r2SCAN gives Ti6SnSb2 in P-62m a cell volume (9 atoms) of 171.0 Å³.
optB88-vdW gives SrTe (strontium telluride) in P6_3/mmc a volume of the conventional unit cell (4 atoms) of 151.7 Å³.
r2SCAN predicts that Pu2PON in P3m1 has a unit-cell volume of 84.10 Å³ and a number of atoms in the cell of 5.
r2SCAN predicts that Na5Hf2F13 in C2/m has a unit cell volume of 524.4 Å³ and a number of formula units Z of 2.
PBEsol gives BeHgZn3Te5 in Imm2 a cell volume V (Z = 2) of 559.3 Å³ and a volume per atom of 27.96 Å³.
PBE predicts that cubic silver tantalate has a cell volume V (5 atoms) of 62.59 Å³ and a volume per atom of 12.52 Å³.
PBE+U predicts that Gd12Co4GaAl in Immm has a cell volume of 919.8 Å³, a number of formula units Z of 2 and a volume per atom of 25.55 Å³.
r2SCAN gives HfTiOs2 in P4/mmm a unit cell volume of 63.60 Å³, a number of atoms in the cell of 4 and a volume per atom of 15.90 Å³.